Calculated properties

When Al8TaNb7O32 (space group P2) is calculated with r2SCAN, the cell volume V is 481.4 Å³, the number of formula units Z is 1 and the volume per atom is 10.03 Å³.
When LaNiBi (space group P6_3/mmc, no. 194) is calculated with PBEsol, the cell volume V (6 atoms) is 144.5 Å³.
We ran r2SCAN on CuBGe4N4 (space group P-43m) (remark: doubtful: two programs disagree under PBEsol) and found that its cell volume V (Z = 1) is 264.9 Å³.
When LiNiGa2 (space group Fm-3m, no. 225) is calculated with r2SCAN, the cell volume V (16 atoms) is 199.0 Å³.
When Mg3HgRhNi (space group C2, no. 5) is calculated with PET-OMat-S (machine-learned potential), the cell volume V is 219.5 Å³ and the number of atoms in the cell is 12.
When Mo2Ni11PdZn2 (space group I4/mmm, no. 139) is calculated with BEEF-vdW, the cell volume V is 388.9 Å³ and the number of atoms in the cell is 32.
When URe3O12 (space group Im-3m) is calculated with MACE-MPA-0 (machine-learned potential), the cell volume V is 475.1 Å³ and the number of atoms in the cell is 32.
We ran PBE+D3(BJ) on ZrSn3S8 (space group P2/m, no. 10) and found that its cell volume V is 269.6 Å³ and its number of formula units Z is 1.